First-principles data

With r2SCAN+U, by a search for non-collinear orders, we obtain for CuFe3O6 (Ia-3) a net moment with spins free to turn of 0.00 μB per formula unit.